DFT results

formula & space group & theory & result \\
\hline
orthorhombic Re$_{2}$CaSi$_{2}$ & #74 & DFT (r2SCAN) & cell volume 358.8 Å³; number of formula units Z 4; volume per atom 17.94 Å³ \\
Cs5BrF4 & C2/m & r2SCAN+rVV10 & cell volume 601.4 Å³; number of formula units Z 2; volume per atom 30.07 Å³ \\
Sc2RhPt intermetallic & P4/mmm, No. 123 & DFT (r2SCAN) & volume of the unit cell (Z = 1) 68.56 Å³ \\
tetragonal Al$_{2}$LiHf$_{3}$ & #123 & DFT (LDA) & unit cell volume (6 atoms) 107.1 Å³ \\
orthorhombic magnesium sesquicarbide & #58 & DFT (r2SCAN) & volume of the conventional unit cell 125.3 Å³; number of atoms in the cell 10; volume per atom 12.53 Å³ \\
rhombohedral Ni$_{5}$O$_{8}$ & #166 & r2SCAN+U & unit-cell volume (hexagonal axes, Z = 3) 399.8 Å³ \\
monoclinic MoAuKO$_{4}$ & #15 & r2SCAN+rVV10 & conventional cell volume (28 atoms) 513.0 Å³ \\
rhombohedral Mo$_{2}$Nb$_{3}$Ta$_{3}$ & #166 & DFT (PBEsol) & volume of the conventional unit cell (hexagonal axes, 24 atoms) 405.9 Å³; volume per atom 16.91 Å³ \\
monoclinic SnPbSSe & #8 & r2SCAN0 & cell volume V (16 atoms) 445.2 Å³ \\
antiperovskite CdCNi$_{3}$ & #221 & DFT (PBE) & volume of the unit cell (Z = 1) 57.60 Å³; volume per atom 11.52 Å³ \\
rhombohedral Ga$_{2}$Al$_{4}$NiY & #166 & DFT (r2SCAN) & volume of the conventional unit cell (hexagonal axes, Z = 3) 445.8 Å³; volume per atom 18.58 Å³ \\
hexagonal TaWTiC & #187 & DFT (r2SCAN) & volume of the unit cell (Z = 2) 112.8 Å³ \\